Compound & Space group & Functional & Result \\
\hline
Ag$_8$TaZr & Cmmm, #65 & PBEsol & volume of the conventional unit cell 342.4 Å³; number of atoms in the cell 20 \\
Cd$_2$ZnTe$_3$ & P3m1, #156 & PBEsol & unit cell volume 384.4 Å³; number of formula units Z 2 \\
magnesia & P6$_3$/mmc, #194 & rSCAN & cell volume 72.01 Å³; number of atoms in the cell 4 \\
FeLi$_3$O$_4$ & C2, #5 & r2SCAN+U & volume of the unit cell (64 atoms) 543.4 Å³; volume per atom 8.490 Å³ \\
Ga$_2$InAgAs$_2$S$_2$ & Pmc2$_1$, #26 & HSE06 & unit cell volume (Z = 2) 381.1 Å³ \\
Ga$_3$N$_2$As & R32, #155 & rVV10 & unit cell volume (hexagonal axes) 762.3 Å³; number of atoms in the cell 36 \\
TiCu$_2$S$_3$ & Cc, #9 & PBEsol & cell volume V 433.6 Å³; number of formula units Z 4 \\
Zr$_3$MgSr$_2$O$_9$ & P4/mmm, #123 & r2SCAN+rVV10 & cell volume 209.4 Å³; number of formula units Z 1; volume per atom 13.96 Å³ \\
Ti$_4$SrBa$_5$O$_{14}$ & Amm2, #38 & SevenNet-0 (machine-learned potential) & volume of the unit cell 695.6 Å³; number of formula units Z 2 \\
protactinium(IV) chloride & I4$_1$/amd, #141 & r2SCAN & unit cell volume (Z = 4) 534.2 Å³ \\
NbTaO$_4$ & Pmmm, #47 & r2SCAN & unit cell volume 141.4 Å³; number of atoms in the cell 12 \\
Ge7C & Pmm2 & PBEsol & cell volume (8 atoms) 157.3 Å³ \\
YNdCl$_3$ & C2/m, #12 & r2SCAN+rVV10 & cell volume V 539.8 Å³; number of formula units Z 4; volume per atom 26.99 Å³ \\
In$_2$CuNb & P4/mmm, #123 & r2SCAN & volume of the conventional unit cell 71.94 Å³; number of atoms in the cell 4; volume per atom 17.98 Å³ \\
NiCa$_2$H$_6$ & Fm-3m, #225 & r2SCAN & unit cell volume (Z = 4) 343.1 Å³ \\
SrV2O6 & C2/m & r2SCAN & volume of the unit cell 235.5 Å³; number of formula units Z 2; volume per atom 13.08 Å³ \\
Rh3Cu3Ag & Cmcm & MACE-MPA-0 (machine-learned potential) & unit-cell volume 388.6 Å³; number of atoms in the cell 28 \\
Na2ThF6 & P-62m & PBEsol & unit cell volume (Z = 1) 117.9 Å³ \\
YScZn & P4/nmm & r2SCAN & cell volume (6 atoms) 143.5 Å³ \\
PtRb$_2$SeS & Imm2, #44 & r2SCAN+rVV10 & unit cell volume (Z = 2) 272.4 Å³ \\
CuGaTeS & Cc & HSE06 & cell volume V 367.2 Å³; number of atoms in the cell 16; volume per atom 22.95 Å³ \\
LiZnPS4 & I-4 & PET-OMat-S (machine-learned potential) & unit cell volume (Z = 2) 307.7 Å³ \\
TeAsI & P6$_3$mc, #186 & rVV10 & unit cell volume 197.8 Å³; number of formula units Z 2; volume per atom 32.97 Å³ \\
PtPdTe$_3$ & R-3m, #166 & vdW-DF-cx & cell volume V (hexagonal axes, 30 atoms) 704.1 Å³ \\
In3AlGa2N6 & P31m & LDA & volume of the conventional unit cell (12 atoms) 154.1 Å³ \\
TiHfN$_2$ & P4/mmm, #123 & PBEsol & volume of the unit cell 41.80 Å³; number of formula units Z 1 \\
Ag$_3$Ta$_5$ & C2/m, #12 & EAM (force field) & cell volume V 291.9 Å³; number of atoms in the cell 16 \\
Al$_3$P$_2$As & P3m1, #156 & LDA & cell volume V (6 atoms) 125.4 Å³ \\
MoWTa$_2$C$_4$ & P3m1, #156 & PBEsol & unit cell volume (8 atoms) 85.90 Å³ \\
InY$_4$N$_3$ & P6$_3$/mmc, #194 & r2SCAN & volume of the conventional unit cell 285.9 Å³; number of atoms in the cell 16 \\
Mn$_2$Zr Laves phase & - & PBEsol & conventional cell volume (12 atoms) 165.3 Å³ \\
ZnSc$_2$C & P4/nmm, #129 & r2SCAN & conventional cell volume (8 atoms) 127.3 Å³ \\